DFT results

A self-trapped hole in Cd2P6O17 (P21/c) was studied in DFT-r2SCAN (remark: By its imaginary polar vibration the perfect crystal would distort at 0 K, and these numbers are for the undistorted form), where its energy gain of the trapped state over the delocalized state equals 1.11 eV, its energy level above the valence band maximum equals 2.78 eV, its lattice deformation energy equals 1.67 eV and its migration barrier equals 0.47 eV.

Within DFT-r2SCAN, hole self-trapping in orthorhombic BeO₃Zn₂ (Imm2, orthorhombic) (remark: no self-trapped carrier was found) is found to have an energy gain of the trapped state over the delocalized state of 0.00 eV.

A self-trapped electron polaron in tetragonal In₃Ru (P4₂/mnm, tetragonal) was studied in DFT-r2SCAN (remark: no self-trapped carrier was found), where its energy gain of the trapped state over the delocalized state equals 0.00 eV.

A self-trapped electron in La2S3 (Pnma) was studied in r2SCAN+rVV10 (remark: no self-trapped carrier was found), where its energy gain of the trapped state over the delocalized state equals 0.00 eV.

Within r2SCAN+rVV10, a self-trapped electron polaron in orthorhombic CsHgLiS₂ (Cmme, orthorhombic) is found to have an energy gain of the trapped state over the delocalized state of 0.42 eV, a level depth from the CBM (E_CBM − E) of 1.44 eV, a lattice deformation energy of 1.02 eV and a migration barrier of 0.06 eV.

A self-trapped hole in cristobalite-like GeSe2 (I-42d) was studied in r2SCAN+rVV10 (remark: no self-trapped carrier was found), where its energy gain of the trapped state over the delocalized state equals 0.00 eV.

A self-trapped hole in TmOI (P4/nmm) was studied in r2SCAN+rVV10, where its energy gain of the trapped state over the delocalized state equals 0.25 eV, its energy level above the valence band maximum equals 0.83 eV and its lattice deformation energy equals 0.58 eV.

A self-trapped electron polaron in cubic O₃SiSr (Pm-3m, cubic) was studied in DFT-r2SCAN (remark: no self-trapped carrier was found), where its energy gain of the trapped state over the delocalized state equals 0.00 eV.

Within DFT-r2SCAN, hole self-trapping in orthorhombic K₂O₃Ti (Cmcm, orthorhombic) is found to have an energy gain of the trapped state over the delocalized state of 0.72 eV, an energy level above the valence band maximum of 2.30 eV and a lattice deformation energy of 1.58 eV.

Within r2SCAN+rVV10, a self-trapped electron polaron in rhombohedral DySe₂Tl (R-3m, rhombohedral) (remark: no self-trapped carrier was found) is found to have an energy gain of the trapped state over the delocalized state of 0.00 eV.